First-principles data

formula & symmetry & method & result \\
\hline
CdSnP2 (cadmium tin diphosphide) & P3m1 & DFT-PBEsol & unit-cell volume 100.9 Å³; number of formula units Z 1 \\
Li8S3O & Pm-3m & PET-OMat-S+D3(BJ) (machine-learned potential) & unit-cell volume 150.6 Å³; number of formula units Z 1 \\
BaSrCa2Au4Zn4 & C2/m & DFT-r2SCAN & unit-cell volume 576.3 Å³; number of formula units Z 2; volume per atom 24.01 Å³ \\
Pb2Cu(PO4)2 & C2/m & r2SCAN+U & unit-cell volume 383.0 Å³; number of atoms in the cell 26 \\